Computed values

* UTe2Br (C2/m): r2SCAN+rVV10 6d-projected local density of states at the Fermi level per eV per uranium atom 0.15, 5f-projected local density of states at the Fermi level per eV per uranium atom 0.60, 5s-projected local density of states at the Fermi level per eV per tellurium atom 0.004, 5p-projected local density of states at the Fermi level per eV per tellurium atom 0.28, 4p-projected local density of states at the Fermi level per eV per bromine atom 0.026
* CoSe₄Ta (Pmn2₁, no. 31): r2SCAN+rVV10 3d-projected local density of states at the Fermi level per eV per cobalt atom 0.042, 5d-projected local density of states at the Fermi level per eV per tantalum atom 0.25, 4p-projected local density of states at the Fermi level per eV per selenium atom 0.10
* GaIn₄La₅ (P4/mmm, no. 123): DFT-r2SCAN 5d-projected local density of states at the Fermi level per eV per lanthanum atom 0.56, 4f-projected local density of states at the Fermi level per eV per lanthanum atom 0.057, 5s-projected local density of states at the Fermi level per eV per indium atom 0.033, 5p-projected local density of states at the Fermi level per eV per indium atom 0.21, 4s-projected local density of states at the Fermi level per eV per gallium atom 0.034, 4p-projected local density of states at the Fermi level per eV per gallium atom 0.21
* AlCuNi (Pnma, no. 62): DFT-r2SCAN 3d-projected local density of states at the Fermi level per eV per nickel atom 0.42, 3d-projected local density of states at the Fermi level per eV per copper atom 0.083, 3p-projected local density of states at the Fermi level per eV per aluminum atom 0.27
* In₃IrSc₄ (P4/mmm, no. 123): DFT-r2SCAN 3d-projected local density of states at the Fermi level per eV per scandium atom 0.62, 5d-projected local density of states at the Fermi level per eV per iridium atom 0.30, 5s-projected local density of states at the Fermi level per eV per indium atom 0.022, 5p-projected local density of states at the Fermi level per eV per indium atom 0.18
* PtSe₄Y₅ (I4/mmm, no. 139): DFT-r2SCAN 4d-projected local density of states at the Fermi level per eV per yttrium atom 0.77, 5d-projected local density of states at the Fermi level per eV per platinum atom 0.14, 4p-projected local density of states at the Fermi level per eV per selenium atom 0.067
* CaPt₂Si₂ (P4/nmm, no. 129): DFT-r2SCAN 3d-projected local density of states at the Fermi level per eV per calcium atom 0.33, 5d-projected local density of states at the Fermi level per eV per platinum atom 0.33, 3p-projected local density of states at the Fermi level per eV per silicon atom 0.38
* Ba₇BiTe₅ (Cmcm, no. 63): r2SCAN+rVV10 5d-projected local density of states at the Fermi level per eV per barium atom 0.26, 6s-projected local density of states at the Fermi level per eV per bismuth atom 0.005, 6p-projected local density of states at the Fermi level per eV per bismuth atom 0.062, 5s-projected local density of states at the Fermi level per eV per tellurium atom 0.002, 5p-projected local density of states at the Fermi level per eV per tellurium atom 0.013